Simulation summary

Calculations on HgB3H2 (space group Fmmm) with r2SCAN+rVV10 yield a formation enthalpy of 0.03 eV/atom.
Calculations on delafossite AlCuO2 (space group R-3m) with HSEsol yield a formation enthalpy of -2.27 eV/atom.